According to r2SCAN meta-GGA, Hf2Co3Ni (R-3m) has a cell volume (hexagonal axes) of 245.9 Å³ and a number of formula units Z of 3.
At the HSE06 hybrid DFT level, InAl3AsSb3 (Cm) shows a cell volume (16 atoms) of 462.1 Å³ and a volume per atom of 28.88 Å³.
According to DFT (PBE), PrRu2Si2 (I4/mmm) has a cell volume (10 atoms) of 172.6 Å³.
At the r2SCAN+U level, Ti2RuO6 (P21/c) shows a cell volume of 189.9 Å³ and a number of formula units Z of 2.
According to MACE-MPA-0 (machine-learned potential), hexagonal close-packed yttrium has a cell volume (2 atoms) of 64.87 Å³.
At the r2SCAN meta-GGA level, BaTaS3 (P63/mmc) shows a cell volume of 236.7 Å³ and a number of formula units Z of 2.
According to HSE06 hybrid DFT, CuCNTe (R3m) has a cell volume (hexagonal axes) of 290.4 Å³, a number of atoms in the cell of 12 and a volume per atom of 24.20 Å³.
According to HSE06 hybrid DFT, Hf2NbGa (P4/mmm) has a cell volume of 77.53 Å³ and a number of formula units Z of 1.
At the DFT-LDA level, zinc-blende aluminium arsenide shows a cell volume of 178.6 Å³ and a number of formula units Z of 4.
At the r2SCAN meta-GGA level, HfInSn (Cmcm) shows a cell volume (12 atoms) of 267.0 Å³.
At the r2SCANh level, germanous oxide (P212121) shows a cell volume of 245.3 Å³, a number of formula units Z of 8 and a volume per atom of 15.33 Å³.
According to r2SCAN+U, B1 beryllium monoxide has a cell volume of 47.44 Å³, a number of formula units Z of 4 and a volume per atom of 5.930 Å³.